DFT results

We ran r2SCAN+U+rVV10 on Cs$_{3}$ZnMn$_{2}$Cl$_{9}$ in #160 and found that its net magnetic moment is 0.00 μB per atom.
We ran r2SCAN on MgHfAgIn in P4mm and found that its states at the Fermi level is 0.50 per eV per atom.